DFT results

compound, space group, method, result
Zr2Sc2O7, Fd-3m, r2SCAN meta-GGA, cell volume V 1062 Å³; number of atoms in the cell 88
LiMg3Ba4, P4/mmm, AM05, cell volume V 323.3 Å³; number of formula units Z 1
GaAl3SbAs3, P3m1, DFT-LDA, cell volume V 190.3 Å³; number of formula units Z 1
WAlN2, P3m1, DFT (PBE), cell volume V 45.13 Å³; number of formula units Z 1; volume per atom 11.28 Å³
MnK6O4, P6_3mc, DFT (PBEsol), cell volume V (Z = 2) 407.5 Å³
Hf4Si3GeO16, P-43m, MACE-MPA-0+D3(BJ) (machine-learned potential), cell volume V 570.4 Å³; number of atoms in the cell 24
RuSc2La, P4/mmm, r2SCAN meta-GGA, cell volume V (Z = 1) 94.64 Å³
Ba2Sb7I, P2_13, r2SCAN meta-GGA, cell volume V 1518 Å³; number of atoms in the cell 40; volume per atom 37.95 Å³
Al3InO6, R3, DFT (PBE), "cell volume V (hexagonal axes, 30 atoms) 292.0 Å³"
Al2Ag2S3Te, C2, r2SCAN meta-GGA, cell volume V (16 atoms) 372.4 Å³
WBaS4, I4_1/a, r²SCAN+rVV10, cell volume V (Z = 4) 676.1 Å³
AgBaP, P-6m2, HSE06 hybrid DFT, cell volume V (Z = 1) 78.66 Å³; volume per atom 26.22 Å³
Ba2PtCu, Amm2, DFT-LDA, cell volume V (8 atoms) 221.4 Å³
Ba5Sb4Te3, P-3m1, DFT (PBEsol), cell volume V (12 atoms) 463.0 Å³; volume per atom 38.58 Å³
spinel Ga2CdO4, -, MS1, cell volume V 655.4 Å³; number of formula units Z 8
BN, P3m1, r²SCAN+rVV10, cell volume V 117.4 Å³; number of atoms in the cell 20; volume per atom 5.870 Å³
NbTaN, P4/nmm, r2SCAN meta-GGA, cell volume V (6 atoms) 78.54 Å³; volume per atom 13.09 Å³
Sc2GeSe4, R-3m, r2SCAN meta-GGA, "cell volume V (hexagonal axes, Z = 3) 513.4 Å³"
Ga2Ru3Ta, P4/mmm, r²SCAN+SOC, cell volume V 85.70 Å³; number of formula units Z 1
tetragonal PdO, P4_2/mmc, r²SCAN+rVV10, cell volume V (Z = 2) 49.52 Å³; volume per atom 12.38 Å³
Cd3Au, P6_3cm, r2SCAN meta-GGA, cell volume V (Z = 6) 500.2 Å³
MgAs2O6, P-42_1m, r2SCAN meta-GGA, cell volume V (18 atoms) 175.3 Å³
Pt2WSi3, Pmc2_1, DFT (PBEsol), cell volume V 175.6 Å³; number of formula units Z 2
TaPt2Ni, I4/mmm, r2SCAN meta-GGA, cell volume V 116.1 Å³; number of formula units Z 2; volume per atom 14.52 Å³
AgNbHf, P4/nmm, mBEEF, cell volume V (Z = 2) 110.6 Å³
AlMoB MAB phase, -, r2SCAN meta-GGA, cell volume V 138.6 Å³; number of atoms in the cell 12
C14H14IN3O3S, P-1, r²SCAN+rVV10, cell volume V 743.8 Å³; number of atoms in the cell 72
NaNH2, P4222, r2SCAN meta-GGA, cell volume V (16 atoms) 197.8 Å³; volume per atom 12.36 Å³
Na3AsP2H18, P-3m1, PET-OMat-S (machine-learned potential), cell volume V 222.0 Å³; number of formula units Z 1
Pt4Tb3Si4, Immm, r2SCAN meta-GGA, cell volume V 389.8 Å³; number of formula units Z 2
CsBF4, P6_3mc, HSE06 hybrid DFT, cell volume V 238.4 Å³; number of formula units Z 2; volume per atom 19.87 Å³
Zn2Ca2I, P6_3/mmc, r²SCAN+rVV10, cell volume V (Z = 2) 271.3 Å³